Computed values

At the GGA-PBEsol level, GaRbPH (No. 186) shows a harmonic mean of the directional hole effective masses of 0.876 m_e. According to GGA-PBEsol, MgSb₂O₆ (No. 113) (remark: doubtful: the gap is so narrow that the bands may be inverted) has a harmonic mean of the directional hole effective masses of 4.544 m_e. At the r2SCAN meta-GGA level, PbRbCl₃ (No. 167) (cell parameters taken from RbPbBr₃) shows a harmonic mean of the directional hole effective masses of 0.371 m_e. According to GGA-PBEsol, HfAg₂Rb₂S₄ (No. 21) has a harmonic mean of the directional hole effective masses of 0.838 m_e, a modulus of rigidity (Hill average) of 13.05 GPa, a Young's modulus (Voigt–Reuss–Hill average) of 33.69 GPa, a VRH Poisson's ratio of 0.290 and a longitudinal sound velocity v_l (polycrystalline) of 3.020 km/s. At the GGA-PBEsol level, PbZrSi2O7 (C2) (on the lattice of CaZrSi2O7) (remark: doubtful) shows a harmonic mean of the directional hole effective masses of 1.869 m_e. At the mBEEF level, SnGaNaS₄ (No. 82) shows a harmonic mean of the directional hole effective masses of 0.996 m_e. According to r2SCAN+rVV10, HgCdMg₂Se₄ (No. 82) has a harmonic mean of the directional hole effective masses of 0.509 m_e. At the TPSS level, A-type Lu₂O₃ (No. 164) shows a harmonic mean of the directional hole effective masses of 0.793 m_e. According to vdW-DF-cx, Zn₂MgCl₆ (No. 12) (under biaxial strain of -1.5% in the (001) plane) (remark: doubtful) has a harmonic mean of the directional hole effective masses of 1.091 m_e. According to rev-vdW-DF2, ThCaIBr₅ (No. 1) (remark: doubtful) has a harmonic mean of the directional hole effective masses of 3.108 m_e. At the r2SCAN+D3(BJ) level, C₆H₆In₂F₂O₄ (No. 2) (remark: doubtful) shows a harmonic mean of the directional hole effective masses of 3.410 m_e. According to HISS, GaLaTeSe (No. 26) has a harmonic mean of the directional hole effective masses of 0.230 m_e, a modulus of rigidity (Hill average) of 39.86 GPa, a Young's modulus (Voigt–Reuss–Hill average) of 97.77 GPa, a max. Γ phonon freq. (computed cell) of 213.2 cm⁻¹, an E_mix (ref. LaGaSe₂ and LaGaTe₂, both Pmc21) of 0.962 meV/atom and a VRH Poisson's ratio of 0.227. According to r2SCAN+D3(BJ), Sn₂GeSe₆ (No. 148) has a harmonic mean of the directional hole effective masses of 0.402 m_e. At the GGA-PBEsol level, InAlCaO₄ (No. 11) (remark: doubtful) shows a harmonic mean of the directional hole effective masses of 2.275 m_e. According to GGA-PBEsol, PdCs₂Se₂ (No. 71) has a harmonic mean of the directional hole effective masses of 1.014 m_e, a modulus of rigidity (Hill average) of 11.04 GPa, a Young's modulus (Voigt–Reuss–Hill average) of 29.38 GPa, a VRH Poisson's ratio of 0.331 and a longitudinal sound velocity v_l (polycrystalline) of 2.778 km/s. According to GGA-PBEsol, KSbSSe (No. 8) (remark: doubtful) has a harmonic mean of the directional hole effective masses of 1.318 m_e.